Calculated properties

Compound & Space group & Method & Remark & net magnetization [μB per atom] \\
\hline
Ti$_3$In$_4$ intermetallic & P4/mbm, No. 127 & r2SCAN & the magnetic order is undecided & 0.00 \\